Within r²SCAN, tetragonal SrRhPd2B (P4/mmm) is found to have a visible light transmittance of a 10 nm film of 21 %, a width of the photon-energy range with hyperbolic dispersion of 0.00 eV and an absorptive part ε2 of the interband dielectric function averaged from 800 to 2500 nm of 22. Within r²SCAN, trigonal Ba3LaBi2O9 (P-3m1) is found to have a visible light transmittance of a 10 nm film of 77 %, a width of the photon-energy range with hyperbolic dispersion of 0.37 eV and an absorptive part ε2 of the interband dielectric function averaged from 800 to 2500 nm of 0.09. monoclinic CsNa3Hg (P2_1/m) was studied in r²SCAN, where its visible light transmittance of a 10 nm film equals 63 %, its width of the photon-energy range with hyperbolic dispersion equals 0.00 eV and its absorptive part ε2 of the interband dielectric function averaged from 800 to 2500 nm equals 25. Ac4AuS7 (C2/m) was studied in r2SCAN+rVV10, where its visible light transmittance of a 10 nm film equals 83 %, its width of the photon-energy range with hyperbolic dispersion equals 1.05 eV and its absorptive part ε2 of the interband dielectric function averaged from 800 to 2500 nm equals 0.01. Within r²SCAN, monoclinic Li5Si2As4 (C2/m) is found to have a visible light transmittance of a 10 nm film of 66 %, a width of the photon-energy range with hyperbolic dispersion of 1.25 eV and an absorptive part ε2 of the interband dielectric function averaged from 800 to 2500 nm of 0.56. Within r²SCAN, tetragonal BaSr2CaCu (P4/mmm) is found to have a visible light transmittance of a 10 nm film of 52 %, a width of the photon-energy range with hyperbolic dispersion of 0.00 eV and an absorptive part ε2 of the interband dielectric function averaged from 800 to 2500 nm of 28. orthorhombic CaHfZr2N4 (Imma) was studied in r²SCAN, where its visible light transmittance of a 10 nm film equals 85 %, its width of the photon-energy range with hyperbolic dispersion equals 0.00 eV and its absorptive part ε2 of the interband dielectric function averaged from 800 to 2500 nm equals 5.6. monoclinic Ca3Ag8 (C2/m) was studied in r²SCAN, where its visible light transmittance of a 10 nm film equals 42 %, its width of the photon-energy range with hyperbolic dispersion equals 0.00 eV and its absorptive part ε2 of the interband dielectric function averaged from 800 to 2500 nm equals 35.